Calculations on the Mo-Fe-Au compound MoFe$_{4}$Au (F-43m, #216) with DFT-PBEsol (remark: doubtful) yield a volume of the conventional unit cell of 293.6 Å³ and a number of atoms in the cell of 24.